GGA-PBEsol predicts that ZrTiSi4 in Pmma has a unit cell volume of 181.4 Å³ and a number of atoms in the cell of 12. MACE-MPA-0 (machine-learned potential) gives CsMgZn3As3 in Pmm2 a unit cell volume of 200.2 Å³ and a number of formula units Z of 1. SevenNet-0 (machine-learned potential) gives Bi2AlGaO6 in Cm a unit cell volume of 261.4 Å³, a number of atoms in the cell of 20 and a volume per atom of 13.07 Å³. r2SCAN+rVV10 gives TiIn3 in I4/mmm a unit cell volume of 166.4 Å³ and a number of formula units Z of 2. SevenNet-0 (machine-learned potential) predicts that AsNbO4 in Pna21 has a cell volume (Z = 4) of 339.0 Å³. r²SCAN gives Hf3Mn2Ir in P-3m1 a unit cell volume (6 atoms) of 106.0 Å³. DFT-LDA predicts that CaRhGe3 in I4mm has a conventional cell volume (Z = 2) of 185.3 Å³ and a volume per atom of 18.53 Å³. r²SCAN gives NaAgCl2 in R-3m a unit cell volume (hexagonal axes, Z = 3) of 258.9 Å³ and a volume per atom of 21.57 Å³. GGA-PBEsol predicts that Ga2B3N4As in Imm2 has a unit cell volume of 187.6 Å³ and a number of atoms in the cell of 20. r²SCAN gives RbNaMgP2O7 in Pna2_1 a conventional cell volume (Z = 4) of 718.6 Å³. r2SCAN+SOC predicts that HfRu2Ge in Fm-3m has a unit cell volume (Z = 4) of 239.8 Å³. PET-MAD-S 1.6 (machine-learned potential) gives KRhSe2 in P-3m1 a unit cell volume of 92.18 Å³ and a number of atoms in the cell of 4.